Within PET-OMat-S+D3(BJ) (machine-learned potential), NaInP₂Se₃S₃ (P1) is found to have a bulk modulus of 24 GPa.
Within r2SCAN+rVV10 shifted to the HSE06 gap, CsGeI₂Br (Cm) is found to have a computed excess of the optical onset over the energy gap of 0.09 eV, a direct absorption edge (α = 10 μm⁻¹) of 1.98 eV, a direct absorption coefficient at 589 nm of 14 per μm and a η_max of an ideal 0.5 μm thick solar cell (direct transitions only) of 30.4 %.
Within DFT (r2SCAN), Heusler Ru2HfSn (Fm-3m) is found to have a cell volume per atom of 16.4 Å3/atom.
Within BLYP, Cu₂CdIn₂Se₃S₂ (Cm) (remark: doubtful: it includes the strain energy of another functional's geometry) is found to have a formation enthalpy of -0.49 eV per atom.
Within DFT (r2SCAN), YNbRh₂Sb₂ (Pmn2₁) is found to have a number of electrons in occupied 4d states per Y atom of 2.2, an yttrium 4d band centre (filled states only, valence band top at zero) of -2.30 eV, a number of electrons in occupied 4d states per Nb atom of 4.1, a niobium 4d band centre (filled states only, valence band top at zero) of -2.48 eV, a number of electrons in occupied 4d states per Rh atom of 8.4 and a rhodium 4d band centre (filled states only, valence band top at zero) of -2.82 eV.
SrZnGa₂ (Cmcm) was studied in rev-vdW-DF2, where its computed bandgap energy equals 0.00 eV.
C₁₅H₁₃Cl₃N₃NdO (P1̄) was studied in r2SCAN+rVV10 shifted to the HSE06 gap (remark: 4f levels left out), where its direct absorption edge (α = 1 μm⁻¹) equals 3.55 eV, its computed excess of the optical onset over the energy gap equals 0.03 eV, its direct absorption edge (α = 10 μm⁻¹) equals 3.58 eV, its direct absorption coefficient at 589 nm equals 0.00 per μm and its η_max of an ideal 0.5 μm thick solar cell (direct transitions only) equals 1.0 %.
amorphous Si21In11Te68 was studied in r2SCAN+rVV10 (remark: a learned potential made the glass), where its mean Born effective charge (BEC) on indium atoms equals 2.67 e, its mean Born effective charge (BEC) on silicon atoms equals 1.87 e and its mean Born effective charge (BEC) on tellurium atoms equals -0.99 e.
Within hybrid DFT (HSE06), LaY7O12 (I212121) is found to have an electronic part of the relative permittivity (εel) of 3.54, a n of 1.88, a linear birefringence of 0.004, an electronic zero-frequency reflectivity R(0) of 0.094 and an electronic polarisability of 33.6 Å³ per formula unit.
K2Ag2TiS4 (C222) was studied in r2SCAN+rVV10, where its computed minimum direct energy gap equals 2.09 eV.
Sc₃NiCu₂Al₃ (P6̄2m) was studied in DFT (r2SCAN), where its ωp equals 3.93 eV, its RMS Fermi velocity equals 4.30 ×10⁵ m/s, its ρλ equals 14.5 ×10⁻¹⁶ Ω m², its min. plasma freq. equals 2.98 eV, its max. plasma freq. equals 5.34 eV and its ρλ along the most favorable axis equals 7.72 ×10⁻¹⁶ Ω m².
CaAl2Si2O8 (P21) was studied in DFT (r2SCAN), where its refractive index for light polarized at θ = 86° from z and φ = 180° from x equals 1.554, its refractive index for light polarized at θ = 4° from z and φ = 0° from x equals 1.587 and its index of refraction for b-polarized light equals 1.588. Measurements on it find a refractive index of 1.578 (svyatoslavite, at 589 nm, middle principal value).
SnSi₁₁ (P3m1) (on the lattice of GeSi11) was studied in hybrid DFT (HSE06), where its computed bandgap energy equals 0.00 eV.
Within DFT (r2SCAN), MgAl₃ (R3̄m) is found to have a formation enthalpy of 0.04 eV per atom.
Within DFT (LDA), CoNi₂Ga (P4/mmm) is found to have an average DOS within approximately ±0.2 eV of the Fermi level of 1.143 states/eV per atom, a ⟨vF⟩ of 2.136 10⁵ m/s, a spin polarisation near the Fermi level of -49.70 %, a largest local magnetic moment (spin contribution) of 1.062 Bohr magnetons, a magnetocrystalline anisotropy energy (MAE, easy axis positive) of 0.061 meV/atom and a MAE per unit volume (positive for easy-axis anisotropy) of 0.914 MJ/m³.
Hole-type charge carriers in NaLiY₂F₈ (Cmcm) was studied in r2SCAN+SOC (remark: The holes are so heavy that they may hop rather than move in bands, which the calculation assumes), where its Seebeck coefficient at 900 K and a carrier concentration of 1e+18 cm⁻³ equals 886 uV/K, its Seebeck coefficient at 900 K and a carrier concentration of 1e+19 cm⁻³ equals 688 uV/K, its Seebeck coefficient at 900 K and a carrier concentration of 1e+20 cm⁻³ equals 489 uV/K and its Seebeck coefficient at 900 K and a carrier concentration of 1e+21 cm⁻³ equals 293 uV/K.